DFT results

Crystal, Space group, Functional, Result
Cs2HgSnTe4, I-42m, HSE, unit cell volume (Z = 2) 656.4 Å³
CsGaCl3, Pm-3m, LDA, unit-cell volume (5 atoms) 126.8 Å³
LaRh2As2, P4/nmm, r²SCAN, volume of the conventional unit cell (10 atoms) 186.4 Å³
Cd2SeTe, Cm, GGA-PBEsol, cell volume V (8 atoms) 249.2 Å³
Ca2Y4NiGaGe4, P2_1/m, r²SCAN, unit cell volume (24 atoms) 555.4 Å³
SrZrO3, R-3, HSE, "conventional cell volume (hexagonal axes, Z = 6) 449.0 Å³"
Ga2Te5, C2/c, r²SCAN+rVV10, conventional cell volume 2707 Å³; number of formula units Z 12
ε-InSe, -, PBE+D3(BJ), conventional cell volume (Z = 4) 234.6 Å³; volume per atom 29.32 Å³
Y2Hf2O7, Ama2, r²SCAN, unit-cell volume 565.8 Å³; number of formula units Z 4; volume per atom 12.86 Å³
Na4Au2CSe, Amm2, PBE+D3(BJ), cell volume V 316.3 Å³; number of atoms in the cell 16; volume per atom 19.77 Å³
NiRhAl2, I-4m2, MACE-MPA-0 (machine-learned potential), unit cell volume (Z = 2) 104.5 Å³
HfZrTiSiO8, I-4, GGA-PBEsol, unit cell volume (Z = 2) 243.3 Å³
Ti7Ru, I4/mmm, r²SCAN, volume of the conventional unit cell 261.7 Å³; number of atoms in the cell 16
La7Ru2Ag2, Cmmm, r²SCAN, conventional cell volume (Z = 2) 678.9 Å³
Li3GeVO5, C2/m, r²SCAN+U+rVV10, unit cell volume 344.8 Å³; number of atoms in the cell 40
CsTl2AcBr6, R3, r²SCAN+rVV10, "unit cell volume (hexagonal axes, 30 atoms) 1269 Å³"
Ba2PdCu, Amm2, GGA-PBEsol, unit-cell volume 236.9 Å³; number of formula units Z 2
RaHgSe, P4/nmm, r²SCAN+rVV10, cell volume V 207.2 Å³; number of atoms in the cell 6
HfSiC2, P6_3mc, GGA-PBE, unit cell volume 106.3 Å³; number of formula units Z 2
Fe4BiAs, Imma, r²SCAN, unit cell volume 386.2 Å³; number of formula units Z 4
Ag3Au8Zn2, Cmmm, r²SCAN, unit cell volume 484.1 Å³; number of atoms in the cell 26; volume per atom 18.62 Å³
AlGe2Sb, I-42d, PET-OMat-S (machine-learned potential), unit cell volume (16 atoms) 436.2 Å³
BiCoO4, Imma, r²SCAN+U, cell volume V (Z = 4) 317.8 Å³
MnFe2Ni3, Pmmm, GGA-PBEsol, volume of the unit cell 64.62 Å³; number of atoms in the cell 6